Calculated properties

When Mg2Sb (I4/mmm) is calculated with r²SCAN, the DOS at the Fermi level (SOC included) is 0.20 per eV per atom.